DFT results

C₁₃H₁₃ClN₂O (P1̄); r²SCAN+rVV10; minimum H–O interatomic distance 0.98 Å; minimum H–N interatomic distance 1.02 Å; minimum C–H interatomic distance 1.08 Å; minimum C–N interatomic distance 1.32 Å; d_NN(C–C) 1.37 Å; minimum H–Cl interatomic distance 2.15 Å
KLi₂VO₄ (I4̄2m); HSE12+SOC; calculated energy band gap 6.03 eV
strontianite (SrCO₃) (Pnma); rev-vdW-DF2; C33 104 GPa; C44 37.2 GPa; C66 26.7 GPa
CaLaY₂Bi₄ (P2/m); r²SCAN+rVV10; compression modulus 51 GPa
Cu₂MgSiTe₄ (I4̄2m), V_Cu center, at the defect's most favorable μ limit; r²SCAN+rVV10 with HSE06 band edges; defect formation energy at mid-gap -0.12 eV
La₂Cu₂SnSi (P6̄m2); DFT-r2SCAN; electron occupation of the 5s subshell per tin atom 1.4; occupied Sn 5s band centre relative to E_F -7.59 eV; electron occupation of the 5p subshell per tin atom 3.3; occupied Sn 5p band centre relative to E_F -2.09 eV; electron occupation of the 3p subshell per silicon atom 3.3; occupied Si 3p band centre relative to E_F -2.22 eV
RuCu₄Au₄ (I4/mmm); DFT-PBEsol; average DOS within approximately ±0.2 eV of the Fermi level 0.790 states/eV per atom; spin polarisation near the Fermi level -19.39 %; maximum local spin moment 0.490 μ_B
zinc blende BN, diffusion of interstitial Si, +2 charge state; DFT-r2SCAN (remark: this method missed its lab check); three-dimensional diffusion barrier 4.56 eV
KAuS₅ (Ibam); DFT-r2SCAN; m*_DOS (electrons) 2.3 m_e; conduction band effective density of states N_c at room temperature 8.6e+19 cm^-3; gap to the next-higher conduction band 0.12 eV; hole eff. mass 2.8 m_e; valence band DOS mass 2.9 m_e; valence band effective density of states N_v at room temperature 1.2e+20 cm^-3
Lu₄Rh₇Ge₆ (Im3̄m); DFT-r2SCAN; color coordinate L* 80; a* (CIELAB colour) -4; CIE 1976 b* coordinate 9; CIELAB chroma C* 9
Y₂ScAg₆ (C2/m); DFT-r2SCAN; ΔH_f -0.23 eV/atom
InAl₂N₃ (Cmc2₁); HSE06 with spin-orbit coupling where it matters, at 300 K; electron density-of-states effective mass (HSE06) 0.28 m_e
Pd(001) contact on GaAs(001) with Ga replaced by Sn at the interface, sheet concentration of 1.56×10¹⁴ atoms/cm²; DFT-r2SCAN (remark: a lone dopant may differ; an idealized interface; this method failed its lab check on Si and Ge); substitutional impurity energy on the gallium site in the bulk region of GaAs, referenced to the principal interface site 1.32 eV; E(Ga site, 7th GaAs atomic layer) − E(main interface site) 1.01 eV; energy difference (Ga site in the 3rd atomic plane of GaAs minus main interface site) 0.45 eV; energy on the Ga site in the first atomic layer of GaAs relative to the main interface site 0.00 eV
Pd₃AuZn (C2/c); DFT-PBEsol; ΔH_f -0.28 eV/atom
CaZrO₃ (Cmcm); DFT-PBEsol; ΔH_f -3.33 eV/atom; vs expt.: CaZrO3 (Pnma): formation enthalpy -1766.9 kJ/mol (298 K)
NbVW₁₄ (Cmmm); DFT-r2SCAN; ΔH_f -0.04 eV/atom
MFM-300(V(IV)) (C₁₆H₆O₁₀V₂); DFT-HSE06; calculated minimum direct band gap 2.12 eV
Tl₂Ca₂USe₆ (C2/m); DFT-HSE06; calculated energy band gap 1.88 eV
Ta₅Ge₃ (I4/mcm), 300 K; DFT-r2SCAN; wavenumber below which vibrational modes carry 50% of the heat current 68 cm-1; wavenumber below which vibrational modes carry 90% of the heat current 165 cm-1
YPt₂Sn (P6₃/mmc), wavelength: 555, thickness: 200; DFT-PBEsol; smallest principal value of ħω_p 3.29 eV; intermediate-to-maximum principal plasma frequency ratio 1; reflectivity at 555 nm 39 %; Q_LSP (−ε′/ε″) at 555 nm 0.00; L* value 69.2; CIELAB red–green component 9
Rb₇O₂I₃ (Cmmm); r²SCAN+rVV10; energy offset between the first and second valence bands 0.02 eV
V₂FeNiIr₂Al₂ (P4̄m2); DFT-r2SCAN; magnitude of the spin contribution to the vanadium magnetic moment in the presence of SOC 0.48 μ_B; magnitude of the spin contribution to the iron magnetic moment in the presence of SOC 2.33 μ_B; magnitude of the spin contribution to the nickel magnetic moment in the presence of SOC 0.63 μ_B; net spin moment with SOC 1.75 μB per formula unit
Na₂Ga₂TeSe₃ (C2); r²SCAN+rVV10; m_h* normal to the bc plane 0.35 m_e; hole effective mass along the b axis 0.94 m_e; c-axis hole effective mass 1.0 m_e
Pd6Ag5Bi (Cmmm), (010) surface, 6.2 Å film; DFT-HSE06 (remark: doubtful); average DOS within approximately ±0.2 eV of the Fermi level 0.219 states/eV per atom
La₂Ga₃Ge (P6̄m2); DFT-r2SCAN; resistivity × MFP, worst axis 27.5 ×10⁻¹⁶ Ω m²
Mg2Ag3Ga2 (Immm); DFT-r2SCAN; electron occupation of the 4d subshell per silver atom 9.8; occupied Ag 4d band centre relative to E_F -5.34 eV; electron occupation of the 4s subshell per gallium atom 1.4; occupied Ga 4s band centre relative to E_F -6.40 eV; electron occupation of the 4p subshell per gallium atom 2.7; occupied Ga 4p band centre relative to E_F -3.22 eV
Ba₂SBr₂ (R3̄m); rev-vdW-DF2; compression modulus 18 GPa
CuNiMnSe₃ (P2₁/m); r²SCAN+rVV10; cell volume per atom 19.1 Å^3/atom
Tl(0001) on a CaWO₄(112) substrate; r²SCAN+rVV10 with HSE06 band edges; Φ_Bn 0.93 eV
pyrite-type OsS2 (Pa-3), on the r2SCAN structure; HISS; calculated minimum direct band gap 1.36 eV
GaAs₃O₉ (Cc); DFT-r2SCAN; ΔE_hull 34 meV atom⁻¹; cohesive energy (E_coh) 4.23 eV/atom; calculated density 4.20 g/cm^3
TiCu₄In (F4̄3m); DFT-r2SCAN; ΔH_f -0.09 eV/atom